| Compound | Symmetry | Theory | Unit cell volume (hexagonal axes) [Å³] | Number of formula units Z |
|---|---|---|---|---|
| rhombohedral AlSiS | R-3m | rev-vdW-DF2 | 389.0 | 6 |